Calculated properties

- ordered Hf₀.₅Zr₀.₅O₂ (Pc), lanthanum replacing hafnium adjacent to silicon replacing hafnium, chemically ordered alloy: HSE06 hybrid DFT (remark: La_Hf–Si_Hf(-1) can rearrange into a lower defect) metastable charge-state transition level (−1/−2) referenced to the VBM 5.38 eV, metastable charge-state transition level (−1/−2) under the CBM 0.20 eV